Computed values

* ThNiSn (F-43m), at 600 K: DFT-r2SCAN 100 × F_cubic/F_harmonic at classical thermal displacements 19, four-phonon share of heat-carrying phonon scattering in per cent 13, percentage of κ_lat carried by phonon coherences 4
* C29H20CoN2O3P (C2): r2SCAN+rVV10 n-type DOS effective mass 12 m₀, effective DOS N_c (T = 300 K) 1e+21 cm⁻³, energy of the next conduction band above the lowest one 0.23 eV, hole DOS mass m_dh 14 m₀, effective valence band density of states (300 K) 1.3e+21 cm⁻³, valence-band separation E_v1 − E_v2 0.12 eV